First-principles data

r²SCAN+U run on La3Mo4O12 (#1) finished: unit cell volume = 256.9 Å³, number of atoms in the cell = 19
vdW-DF3-opt2 run on ordered W0.5Mo0.5S2 (#187) finished: unit cell volume (6 atoms) = 106.9 Å³
EAM (force field) run on L12 Fe3Ni (#221) finished: unit cell volume = 46.38 Å³, number of formula units Z = 1
PBE run on LuSmIn2 (Fm-3m) (remark: not the ground state) finished: unit cell volume = 440.2 Å³, number of atoms in the cell = 16